orthorhombic intermetallic AlRh (Cmmm, No. 65) / LDA / cell volume V 51.52 Å³ / number of atoms in the cell 4
orthorhombic O₇Pb₂Sb₂ (Ima2, No. 46) / r2SCAN / cell volume V 620.8 Å³ / number of formula units Z 4
MgRhF6 (R-3) / PBEsol / cell volume V (hexagonal axes, Z = 3) 301.4 Å³ / volume per atom 12.56 Å³
orthorhombic intermetallic NbNiPt₂ (Pmmn, No. 59) / N12 / cell volume V (8 atoms) 114.7 Å³
Ir6ZnGa5 (Immm) / r2SCAN / cell volume V (Z = 2) 329.8 Å³ / volume per atom 13.74 Å³
cubic intermetallic ScNi (Pm-3m, No. 221) / LAK / cell volume V (Z = 1) 32.48 Å³ / volume per atom 16.24 Å³
orthorhombic manganese zirconium tantalum oxide Mn₂ZrTaO₈ (Cmmm, No. 65) / r2SCAN+U / cell volume V (Z = 2) 266.6 Å³ / volume per atom 11.11 Å³
TiVMoSe5 (Pmn21) / r2SCAN+rVV10 / cell volume V 654.1 Å³ / number of formula units Z 4
tetragonal ytterbium tin tungsten oxide YbSnWO₆ (P4mm, No. 99) / PBEsol / cell volume V (Z = 1) 119.6 Å³ / volume per atom 13.29 Å³
trigonal platinum sulfide PtS₂ (P-3m1, No. 164) / LDA / cell volume V (3 atoms) 49.50 Å³ / volume per atom 16.50 Å³
triclinic Cl₂H₃NS₂ (P1, No. 1) / r2SCAN+D4 / cell volume V 139.6 Å³ / number of formula units Z 1 / volume per atom 17.45 Å³
monoclinic FTeY (C2/m, No. 12) / PET-MAD-S 1.6 (machine-learned potential) / cell volume V 293.9 Å³ / number of atoms in the cell 12
rhombohedral cesium gold fluoride CsAuF₆ (R-3, No. 148) / PBEsol / cell volume V (hexagonal axes, 24 atoms) 438.2 Å³ / volume per atom 18.26 Å³
cubic SeTe₃Zn₄ (P-43m, No. 215) / LDA / cell volume V 207.3 Å³ / number of formula units Z 1
BaSrZr2O6 (I-42m) / MACE-MPA-0 (machine-learned potential) / cell volume V 298.2 Å³ / number of formula units Z 2 / volume per atom 14.91 Å³
monoclinic intermetallic Ta₁₀MoW (C2/m, No. 12) / HSE06 / cell volume V (24 atoms) 423.4 Å³
K2PbSnO3 (C2) / PBEsol / cell volume V (28 atoms) 584.9 Å³
rhombohedral Al₂CO (R-3m, No. 166) / r2SCAN+rVV10 / cell volume V (hexagonal axes) 236.8 Å³ / number of formula units Z 6 / volume per atom 9.866 Å³
KZn4SbAs2 (P4/mmm) / r2SCAN / cell volume V (Z = 1) 185.5 Å³ / volume per atom 23.19 Å³
cubic intermetallic VRuCoGa (F-43m, No. 216) / r2SCAN / cell volume V (16 atoms) 203.0 Å³ / volume per atom 12.69 Å³
TcRh3 (P63/mmc) / PBEsol / cell volume V 109.0 Å³ / number of formula units Z 2
Cd3HgS3Se (Amm2) / PBEsol / cell volume V 410.7 Å³ / number of formula units Z 2 / volume per atom 25.67 Å³
epsilon-FeSi (P2₁3, No. 198) / PBEsol / cell volume V 85.53 Å³ / number of formula units Z 4 / volume per atom 10.69 Å³
Sc2CdGa (Fm-3m) / PBEsol / cell volume V (16 atoms) 313.9 Å³